Computed values

| formula | symmetry | case | method | remark | result | experiment |
|---|---|---|---|---|---|---|
| Rb3MnO4 | C2 | - | r2SCAN+U | - | effective mass of conduction electrons along a direction inclined 6° to the reciprocal lattice vector a* 6.1 mₑ; b-axis electron effective mass 6.8 mₑ; electron effective mass along a direction 6° from [001] 9.8 mₑ | - |
| Br₆Pb₄Se | #44 | - | HSE06 | - | calculated band gap 2.7 eV | optical gap 1.6 eV (single crystal, 298 K, approximate value, reflectance) |
| Zr6MnRu3Al2O2 | R-3m | (21-31) surface | r2SCAN | - | surface energy σ 2.0 J m-2 | - |
| niningerite (MgS) | - | point defect V_{S} | r2SCAN with HSE06 band edges | further charges may be stable | spectral width of the emission at T = 300 K (h⁺ capture, initial q = +1) 0.52 eV | - |
| CuIn₂ | #70 | - | r2SCAN | - | DOS at EF 0.32 per eV per atom | - |
| P₂S₆Sn₂ | #148 | - | r2SCAN+rVV10 shifted to the HSE06 gap | - | refractive index at 589 nm (E ⊥ c) 3.37; refractive index nc at 589 nm 2.75 | P2S6Sn2 (Pc): refractive index 2.8 (single crystal, at 1313 nm) |
| AsIn₆NP₄ | #146 | (0001) plane strained biaxially by -1% | GFN1-xTB (tight binding) | - | minimum optical phonon frequency ω_min at the Γ point (imaginary modes negative) 40.40 cm-1 | - |
| Mg₄STe₃ | #25 | point defect Na_{Mg} | r2SCAN+rVV10, against HSE06's band edges | - | acceptor level above the VBM 0.71 eV; ionisation energy of the defect's deepest level with respect to the closer band edge 0.71 eV | - |
| BaPdZn₂ | #166 | - | MACE-MPA-0 (machine-learned potential) | without LO-TO splitting | highest Γ-point phonon frequency 162 cm-1 | - |
| Cd (0001)/monolayer GeSe | - | - | r2SCAN+rVV10 | - | rigid work of separation 0.540 J m-2; interlayer spacing at the contact 3.189 angstrom; WF of the contact 3.899 eV; vacuum-level shift ΔE_vac upon sheet adsorption 0.160 eV | - |
| Br₂Cl₄GdRb₃ | #5 | - | r2SCAN+rVV10 | - | mh* along [101] 1.6 mₑ | - |
| LiO₂Yb | - | (001) slab, ~7 Å thick, outermost Yb replaced by Er | r2SCAN | doubtful: the cell isn't fully relaxed; 4f moments left out | magnetization M 0.5 μB/atom | - |
| CdCl₅MnNa | #15 | - | r2SCAN+U+rVV10 | - | Na-site Vzz 0.99 ×10²¹ V/m²; η of the EFG at Na 0.59; magnitude of e²qQ/h at the Na site 2.48 MHz; highest zero-field quadrupole resonance frequency of the Na nuclei 1.31 MHz; Cd-site Vzz -5.31 ×10²¹ V/m²; η of the EFG at Cd 0.75 | - |
| AgGaGeS4 | I-4 | Ge on Ga's site, in the growth that favours it most | r2SCAN with HSE06 band edges | - | ΔEf(q = +1) with the Fermi energy at the VBM -1.20 eV; ΔEf(q = 0) with the Fermi energy at the VBM 0.96 eV; ΔEf(q = -1) with the Fermi energy at the VBM 3.18 eV | - |
| Cl₂PoTl₄ | #122 | - | r2SCAN+rVV10 | - | mean Tl Bader volume 30.8 Å^3; mean Po Bader volume 42.9 Å^3; mean Cl Bader volume 29.2 Å^3 | - |
| CaI₂ | #164 | r2SCAN+rVV10 optimized structure | PBEsol-1/2 | - | calculated band gap 5.1 eV | band gap 6.0 eV |
| TiW on top of a-ZrO₂ | - | - | r2SCAN | a learned potential made the glass | vacuum work function of the electrode cleaved from the insulator 3.694 eV; unrelaxed work of adhesion 4.072 J m-2 | - |
| Cu3Au-type Pt₃V | - | +2% [111] uniaxial strain, lateral dimensions fixed | HSE06 | - | DOS within ~0.2 eV of EF 0.466 states/eV per atom; spin polarization ratio near the Fermi energy 49.98 %; max. atomic spin moment ms 1.950 μB; strain energy 7.471 meV per atom; σ (uniaxial, tension positive) 7.941 GPa | unstrained Pt3V (phase not stated): ordered moment 1 μB (for V, 1.7 K, atomically ordered) |
| Ti4Ir3 | R-3 | - | PBEsol | - | DOS within ~0.4 eV of EF 0.997 states/eV per atom | - |
| O₃RuSr | #140 | under 4.5 GPa | PBEsol+DMFT | - | largest long-lived d-shell local moment in the paramagnetic state 1.155 μB; maximum equal-time d-shell moment 1.825 μB; QP mass enhancement 2.502 | - |
| KGd2CuSe4 | Cmcm | - | r2SCAN+rVV10 and PBEsol | - | highest polar LO phonon frequency 214 cm-1 | - |
| AsIn₃P₂(100) surface | #31 | film 8.4 angstroms in thickness | PBEsol | - | surface energy σ 0.6 J m-2 | - |
| As₄La₂PdRh₃ | #115 | - | r2SCAN | - | magnetization M 0.0 μB/atom | - |
| Sc2Cr3Ge4 | Pnma | double counting: fixed, bands: pbesol, kelvin: 600 | PBEsol+DMFT at 600 K with a fixed double counting, paramagnetic | - | calculated paramagnetic-phase band gap from dynamical mean-field theory 0.0 eV; DMFT mass enhancement 1/Z 1.52; DMFT electronic specific heat coefficient per formula unit 14.4 mJ/(mol K²); maximum persistent local moment μ_loc (one Cartesian component, paramagnetic DMFT) 0.56 μB; largest instantaneous local magnetic moment along one axis from DMFT 2.14 μB | - |